Simulation summary

[r2SCAN+rVV10] C16H16N2O5S (P21): 2p orbital population per N atom (occupied states) = 3.6, centre of gravity of the occupied N 2p states with respect to the top of the valence band = -4.70 eV, 3p orbital population per S atom (occupied states) = 1.6, centre of gravity of the occupied S 3p states with respect to the top of the valence band = -7.12 eV
[r2SCAN+rVV10] F8Sb2Sn (C2/m): 5s orbital population per Sn atom (occupied states) = 1.9, centre of gravity of the occupied Sn 5s states with respect to the top of the valence band = -3.14 eV, 5p orbital population per Sn atom (occupied states) = 0.6, centre of gravity of the occupied Sn 5p states with respect to the top of the valence band = -4.41 eV, 5s orbital population per Sb atom (occupied states) = 1.7, centre of gravity of the occupied Sb 5s states with respect to the top of the valence band = -5.37 eV
[r2SCAN+rVV10] C12H14O2S (P2_1): 3p orbital population per S atom (occupied states) = 2.8, centre of gravity of the occupied S 3p states with respect to the top of the valence band = -4.59 eV
[r2SCAN+rVV10] K6ZnS4 (P63mc): 3p orbital population per K atom (occupied states) = 6.0, centre of gravity of the occupied K 3p states with respect to the top of the valence band = -13.22 eV, 3d orbital population per Zn atom (occupied states) = 10, centre of gravity of the occupied Zn 3d states with respect to the top of the valence band = -5.34 eV, 3p orbital population per S atom (occupied states) = 5.4, centre of gravity of the occupied S 3p states with respect to the top of the valence band = -0.79 eV
[r2SCAN] O7P2Pt (P2_1/c): 5d orbital population per Pt atom (occupied states) = 7.6, centre of gravity of the occupied Pt 5d states with respect to the top of the valence band = -3.76 eV, 3p orbital population per P atom (occupied states) = 1.1, centre of gravity of the occupied P 3p states with respect to the top of the valence band = -6.36 eV, 2p orbital population per O atom (occupied states) = 5.0, centre of gravity of the occupied O 2p states with respect to the top of the valence band = -4.03 eV
[r2SCAN] AgBaIn3 (I4mm): 5p orbital population per In atom (occupied states) = 2.3, centroid of the occupied In 5p PDOS (EF = 0) = -2.48 eV
[r2SCAN] AgHfInS3 (Cmcm): 3p orbital population per S atom (occupied states) = 4.7, centre of gravity of the occupied S 3p states with respect to the top of the valence band = -3.14 eV
[r2SCAN+rVV10] Br2Cs6H3I (C2/m): 4p orbital population per Br atom (occupied states) = 5.8, centre of gravity of the occupied Br 4p states with respect to the top of the valence band = -1.97 eV
[r2SCAN] BaRu2B2 (I4/mmm): 5p orbital population per Ba atom (occupied states) = 6.0, centroid of the occupied Ba 5p PDOS (EF = 0) = -13.78 eV, 4d orbital population per Ru atom (occupied states) = 7.4, centroid of the occupied Ru 4d PDOS (EF = 0) = -2.70 eV, 2p orbital population per B atom (occupied states) = 2.4, centroid of the occupied B 2p PDOS (EF = 0) = -3.36 eV
[r2SCAN] TaNb3Ga2B2 (P3m1): 4p orbital population per Ga atom (occupied states) = 2.1, centroid of the occupied Ga 4p PDOS (EF = 0) = -2.55 eV, 2p orbital population per B atom (occupied states) = 2.4, centroid of the occupied B 2p PDOS (EF = 0) = -2.99 eV
[r2SCAN] Fe4GaNb (F-43m): 4d orbital population per Nb atom (occupied states) = 4.4, centroid of the occupied Nb 4d PDOS (EF = 0) = -2.74 eV, 3d orbital population per Fe atom (occupied states) = 6.8, centroid of the occupied Fe 3d PDOS (EF = 0) = -2.58 eV, 4s orbital population per Ga atom (occupied states) = 1.2, centroid of the occupied Ga 4s PDOS (EF = 0) = -7.52 eV
[r2SCAN+U] As2CuO7Sr (P2_1/c): 2p orbital population per O atom (occupied states) = 5.0, centre of gravity of the occupied O 2p states with respect to the top of the valence band = -2.44 eV
[r2SCAN] Mg3Rh2RuSn3 (P-62m): 5p orbital population per Sn atom (occupied states) = 3.0, centroid of the occupied Sn 5p PDOS (EF = 0) = -3.45 eV
[r2SCAN] ScSnTa (P4/nmm): 3d orbital population per Sc atom (occupied states) = 1.8, centroid of the occupied Sc 3d PDOS (EF = 0) = -1.73 eV, 5d orbital population per Ta atom (occupied states) = 4.1, centroid of the occupied Ta 5d PDOS (EF = 0) = -2.03 eV, 5s orbital population per Sn atom (occupied states) = 1.4, centroid of the occupied Sn 5s PDOS (EF = 0) = -8.12 eV
[r2SCAN] InMg8 (I4/mmm): 5s orbital population per In atom (occupied states) = 1.7, centroid of the occupied In 5s PDOS (EF = 0) = -5.65 eV, 5p orbital population per In atom (occupied states) = 3.8, centroid of the occupied In 5p PDOS (EF = 0) = -2.52 eV
[r2SCAN] AuIr4La8 (R-3m): 5d orbital population per La atom (occupied states) = 2.0, centroid of the occupied La 5d PDOS (EF = 0) = -2.24 eV, 4f orbital population per La atom (occupied states) = 0.2, centroid of the occupied La 4f PDOS (EF = 0) = -2.38 eV, 5d orbital population per Ir atom (occupied states) = 8.0, centroid of the occupied Ir 5d PDOS (EF = 0) = -2.74 eV